With DSH, we obtain for neutral interstitial oxygen in Cs₃SO₄F in P4̄3m, No. 215 (36-site supercell) (remark: doubtful: differences from other cells or methods may come from unequal k-meshes, smearings or other settings) a largest spin moment on one atom of 1.809 μB.
With r2SCAN with HSE06 band edges, we obtain for sulfur replacing fluorine in tetragonal MgF₂ (remark: further charges may be stable) an emission width at 300 K (hole capture at charge -1) of 0.76 eV.
With r2SCAN+rVV10 with HSE06 band edges, we obtain for an interstitial hydrogen atom in rubidium silver selenide (RbAgSe₄) in P2₁2₁2₁, No. 19 a zero phonon line (electron capture at charge 0) of 1.16 eV, a relaxation energy (electron capture at charge 0) of 0.18 eV, a mean phonon energy (electron capture at charge 0) of 39 meV, a classical barrier to nonradiative capture (electron capture at charge 0) of 1.35 eV, an emission peak if radiative (electron capture at charge 0) of 0.98 eV and an emission width at 300 K (electron capture at charge 0) of 0.25 eV.
Calculations on Ag2In2SeS3 in C2 with r2SCAN+rVV10 yield a rms displacement at 298 K (Ag, a) of 0.201 Å, a rms displacement at 298 K (Ag, b) of 0.213 Å, a rms displacement at 298 K (Ag, c) of 0.189 Å, a rms displacement at 298 K (In, a) of 0.131 Å, a rms displacement at 298 K (In, b) of 0.136 Å and a rms displacement at 298 K (In, c) of 0.134 Å.
Calculations on calcium tin sulfide (Ca₃Sn₂S₇) in P6₃, No. 173 with r2SCAN+rVV10 yield a vibrational free energy (50 K) of 37 meV/atom, a vibrational free energy (100 K) of 33 meV/atom, a vibrational free energy (200 K) of 16 meV/atom, a vibrational free energy (298 K) of -10 meV/atom, a vibrational free energy (600 K) of -135 meV/atom and a vibrational free energy (1000 K) of -359 meV/atom.
With r²SCAN, we obtain for intermetallic CaMg₃Cu₈ in R3m, No. 160 an interband ε2 (3 eV) of 7.7 and an interband ε2 (5 eV) of 4.2.
With r²SCAN, we obtain for MgPtCuTl in F-43m a volume of 16.9 Å³ per atom.
With r²SCAN, we obtain for Zr4InBi2 in I-42d an interband ε2 (3 eV) of 12 and an interband ε2 (5 eV) of 10.
With r²SCAN, we obtain for niobium chromium silicide (NbCrSi) in P6̄2m, No. 189 a rms displacement at 298 K (Nb, c) of 0.059 Å, a rms displacement at 298 K (Nb, perpendicular to c) of 0.058 Å, a rms displacement at 298 K (Cr, c) of 0.075 Å, a rms displacement at 298 K (Cr, perpendicular to c) of 0.059 Å, a rms displacement at 298 K (Si, c) of 0.060 Å and a rms displacement at 298 K (Si, perpendicular to c) of 0.067 Å.
With HSE06, we obtain for intermetallic ScTiIrGa in P4mm, No. 99 an elastic constant C13 of 112.2 GPa, an elastic constant C33 of 188.1 GPa, an elastic constant C44 of 69.91 GPa, a Poisson's ratio (Hill average) of 0.287, a longitudinal speed of sound in a polycrystal of 5.096 km/s and a transverse speed of sound in a polycrystal of 2.788 km/s.
With rVV10, we obtain for a two-dimensional (2D) nanosheet of magnesium manganese chloride (Mg₂MnCl₆) in C2/m, No. 12 (2 layers thick) a cleavage energy of 0.25 J/m².
With PBEsol, we obtain for AgPS in Pnma, No. 62 (+2.4% (001) biaxial strain) a lowest optical phonon at the zone centre (negative if imaginary) of 20.82 cm⁻¹.
With r2SCAN+rVV10, we obtain for cesium silver thorium selenide (CsAgThSe₃) in Cmcm, No. 63 a hole mass (along a) of 0.42 m_e, a hole mass (along c) of 1.5 m_e and a hole mass (along b) of 15 m_e.
Calculations on intermetallic Ti₅Ta₅Mo₂ in C2/m, No. 12 with r²SCAN yield a bulk modulus of 168 GPa.
With HSE06, we obtain for a silicon vacancy defect in CaZrSi₂O₇ in C2, No. 5 (remark: further charges may be stable) a transition level above valence band (+3/+2) of 1.13 eV, a transition level below conduction band (+3/+2) of 5.46 eV, a transition level above valence band (+2/0) of 2.16 eV, a transition level below conduction band (+2/0) of 4.44 eV, a transition level above valence band (0/-2) of 2.71 eV and a transition level below conduction band (0/-2) of 3.89 eV.
With HSE06, we obtain for the (110) surface of MgBeSi2P4 in I-4 (ending in MgSiP2 over P, from the bulk band edges) a surface ionization energy of 5.59 eV.
Calculations on K2Pu2F7 in Cmmm with r²SCAN yield a nearest neighbours (Pu–F) of 2.38 Å and a nearest neighbours (K–F) of 2.55 Å.
With r2SCAN+rVV10, we obtain for C₂H₈CaO₆P₂ in C2/c, No. 15 a mean Bader charge (Ca) of 1.68 e, a mean Bader charge (H) of 0.21 e, a mean Bader charge (C) of -0.75 e, a mean Bader charge (P) of 3.68 e and a mean Bader charge (O) of -1.54 e.
Calculations on electrons in Ag2Ga2TeS3 in C2 with HSE06+SOC yield a Seebeck coefficient at 900 K (doping 1e+18 per cm³) of -414 μV/K, a Seebeck coefficient at 900 K (doping 1e+19 per cm³) of -223 μV/K and a Seebeck coefficient at 900 K (doping 1e+20 per cm³) of -81 μV/K.
With r2SCAN+rVV10, we obtain for K2AcNpSe4 in P2/m a hole mass (along b) of 0.32 m_e.
Calculations on HgBr₂·H₂O in Cmc2₁, No. 36 with r2SCAN+rVV10 yield a volume of 23.0 Å³ per atom.
With r²SCAN, we obtain for intermetallic NbWMo₁₄ in P4/mmm, No. 123 an interband ε2 (3 eV) of 24 and an interband ε2 (5 eV) of 21.
With r2SCAN+rVV10, we obtain for cubic PtSn₂(110) grown on zinc-blende AlSb(110) a shortest distance across of 2.48 Å and an interface dipole of -0.23 eV.
With r2SCAN+U, we obtain for Na2NiSi4O10 in P-1 a shear modulus of 39.4 GPa, a Young's modulus of 96.7 GPa, a Poisson ratio of 0.23, a density of 2.92 g/cm³, a hydrostatic bulk modulus of 49.3 GPa and a universal anisotropy index of 1.5.